CaGeO3 wollastonite [P-1], electrons
functional: r2SCAN with spin–orbit coupling
S (300 K, doping 1e+18 cm⁻³): -394 μV K⁻¹
S (300 K, doping 1e+19 cm⁻³): -204 μV K⁻¹
S (300 K, doping 1e+20 cm⁻³): -64 μV K⁻¹